Computed values

La2AgAu3 (Imm2, No. 44) by r²SCAN -> unit-cell volume 304.7 Å³, number of formula units Z 2, volume per atom 25.39 Å³